First-principles data

Compound & Space group & Case & Method & Remark & Result \\
\hline
orthorhombic Rb$_{2}$SnO$_{2}$ & P2$_{1}$2$_{1}$2$_{1}$ & - & r2SCAN & - & crystal density 4.38 g/cm³; decomposition energy ΔE$_{d}$ (compound minus competing phases) -14 meV per atom; cohesive energy 3.60 eV/atom \\
orthorhombic YHgTlPb & Pmmm & - & PBEsol, Reuss's bound at 300 K & - & PBEsol Reuss bulk modulus K$_{R}$ at 300 K 56 GPa \\
orthorhombic Ca$_{3}$Lu$_{2}$Ni$_{2}$ & Cmmm & - & r2SCAN & - & volume per atom 28.2 Å^3/atom \\
tetragonal RhAuCd$_{2}$H$_{2}$ & P4/mmm & - & r2SCAN & - & volume per atom 13.1 Å^3/atom \\
ZrHfN2 & P-6m2 & - & r2SCAN & without LO-TO splitting & ω$_{max}$(Γ) 637 1/cm \\
rhombohedral ordered Sc$_{0.5}$Ga$_{0.5}$N & R$\bar{3}$m & external pressure of 16 GPa & PET-OMat-S (machine-learned potential) & - & orientation-averaged phonon thermal conductivity at 300 K 20.01 W/mK; κ$_{L}$ perpendicular to c at 300 K 20.93 W/mK; c-axis component of the lattice thermal conductivity tensor at 300 K 18.19 W/mK; isotopically pure lattice thermal conductivity κ$_{pure}$ at 300 K, averaged over x, y and z 20.22 W/mK \\
O2PbPt & Imma & - & HSE06 & - & volume per atom 15.4 Å^3/atom \\
trigonal Li$_{2}$ZrF$_{6}$ & - & - & r2SCAN & - & formation enthalpy -3.69 eV/atom \\